We ran r2SCAN with HSE06 band edges on an O interstitial (O$_\text{i}$) in rhombohedral O$_3$SrTi [R$\bar{3}$c] (remark: further charges may be stable; By its imaginary polar vibration the perfect crystal would distort at 0 K, and these numbers are for the undistorted form) and found that its zero phonon line (hole capture at charge -2) is 1.81 eV, its relaxation energy (hole capture at charge -2) is 1.24 eV, its mean phonon energy (hole capture at charge -2) is 42 meV, its lower bound on the Huang Rhys factor (hole capture at charge -2) is 29.3 and its classical barrier to nonradiative capture (hole capture at charge -2) is 0.06 eV.

We ran TM on a C substitutional on N (C$_\text{N}$) (site 2 of 5) in orthorhombic N$_8$Ti$_5$Zr$_3$ [F222] (1 of 16 replaced) and found that its density of states within about 0.4 eV of the Fermi level is 0.413 states/eV per atom.

When ScFe3Ge2 [P63/mmc] is calculated with DFT (r2SCAN), the shear modulus is 56.2 GPa, the Young's modulus is 144 GPa, the Poisson ratio is 0.28, the density is 6.71 g/cm³, the hydrostatic bulk modulus is 105 GPa and the universal anisotropy index is 0.46.

When Dy5Sb3 [P63/mcm] is calculated with r2SCAN+rVV10 (remark: 4f moments left out), the log moment slope with log volume is 0.62 and the hydrostatic bulk modulus is 74.9 GPa.

We ran r2SCAN+U on orthorhombic Ag$_2$F$_8$PuSr [Pmmm] and found that its energy above hull is 26 meV/atom and its density is 6.26 g/cm³.

When orthorhombic AuNaNpTe$_3$ [Cmcm] is calculated with r2SCAN+rVV10, the formation energy is -0.88 eV/atom.

When a F substitutional on O (F$_\text{O}$) in tetragonal Cu$_2$O$_4$Sr [I4$_1$/a] (host decomposition products as atomic reservoirs) is calculated with r2SCAN with HSE06 band edges, the formation energy with Fermi level at valence band top (charge +1) is -0.38 eV, the formation energy with Fermi level at valence band top (charge 0) is 1.17 eV and the formation energy with Fermi level at valence band top (charge -1) is 4.02 eV.

We ran DFT (r2SCAN) on trigonal Mg$_6$PtRh$_2$ [P$\bar{3}$m1] ((0001) biaxial strain, ε = -2%) and found that its volume is 16.1 Å³/atom.

When rhombohedral CTe$_2$ [R$\bar{3}$c] (pressure: 1 GPa) is calculated with rVV10, the volume is 30.8 Å³/atom.

We ran DFT (PBEsol) on tetragonal CdHg$_2$S$_5$Zn$_2$ [I$\bar{4}$m2] (in the unit cell of CdHg$_2$Zn$_2$Se$_5$) and found that its lowest optical phonon at the zone centre (negative if imaginary) is 25.33 cm⁻¹.

We ran r2SCAN+rVV10 on rhombohedral Ba$_2$Ni$_2$Si [R$\bar{3}$m] and found that its shear modulus is 15 GPa and its Young's modulus is 38 GPa.

We ran MACE-MPA-0 (machine-learned potential) on a neutral Ag-on-Al antisite in Co2NiAgAl4 [Cmmm] (32-atom cell, from the pure elements) and found that its formation energy is 1.41 eV.

We ran DFT (r2SCAN) on tetragonal AlAuTa [P4/nmm] and found that its quadrupole coupling size (Al) is 3.49 MHz and its highest NQR line (Al) is 1.05 MHz.

When monoclinic CoCu$_3$Y$_4$ [Pm] is calculated with DFT (r2SCAN), the shear modulus is 25 GPa and the Young's modulus is 66 GPa.

We ran DFT (r2SCAN) on In2MoO3 [P1] and found that its volume is 15.1 Å³/atom.

We ran revTPSS on a Pb substitutional on Ge (Pb$_\text{Ge}$) in tetragonal GeMgP$_2$ [I$\bar{4}$2d] (Pb doping level: 12.5%) and found that its calculated widest gap near the Fermi level is 1.375 eV and its calculated gap between filled and empty levels is 1.375 eV. Experiment gives undoped GeMgP2 (sphalerite, F-43m) a band gap of 2.0 eV.

We ran DFT (PBEsol) on trigonal CNbZr [P$\bar{3}$m1] (2/2 superlattice) and found that its calculated band gap is 0.00 eV.

We ran DFT (r2SCAN) on hexagonal GeMg$_2$Pt [P6$_3$/mmc] and found that its calculated band gap is 0.00 eV.

We ran DFT (r2SCAN) on cubic HfPtScZn [F$\bar{4}$3m] and found that its absorption of a small sphere in water (400 to 700 nm) is 20 μm²/μm³ and its absorption of a small sphere in water (700 to 1350 nm) is 7.4 μm²/μm³.

When trigonal CuMgP$_2$Y [P3m1] (300 K) is calculated with DFT (r2SCAN), the median free path (heat carriers) is 12 nm, the median speed (heat carriers) is 2.8 km/s and the median lifetime (heat carriers) is 4.9 ps.

We ran DFT (r2SCAN) on monoclinic HO$_4$STl [P2$_1$/m] and found that its electron density of states mass is 1.0 m_e, its effective density of conduction states at 300 K is 2.5e+19 per cm³, its distance to the next conduction band is 0.00 eV, its hole mass is 2.4 m_e, its hole density of states mass is 3.8 m_e and its effective density of valence states at 300 K is 1.8e+20 per cm³.

We ran DFT (r2SCAN) on tetragonal Ge$_2$Mg$_2$Rh [P4/mbm] and found that its resistivity times mean free path along worst axis is 36.8 ×10⁻¹⁶ Ω m².

When an Er substitutional on Li (Er$_\text{Li}$) in monoclinic Li$_2$O$_{13}$Ti$_6$ [C2/m] (in the growth limit that most favours this defect) is calculated with r2SCAN with HSE06 band edges (remark: further charges may be stable), the formation energy with Fermi level in mid gap is -1.65 eV.

We ran DFT (r2SCAN) on triclinic Ca$_2$Ge$_2$MnO$_{12}$Sr$_2$Ti [P1] and found that its density is 5.28 g/cm³, its energy above competing phases is 52 meV/atom and its cohesive energy is 5.60 eV/atom.